First-principles data

- YZrN₂ (No. 166), neutral vacancy on the nitrogen sublattice (V_N): r²SCAN with the RPA's correction N vacancy formation energy with RPA correction 4.05 eV